Calculated properties

PBEsol run on Si4TaTi (space group C2/m) finished: cell volume (24 atoms) = 344.5 Å³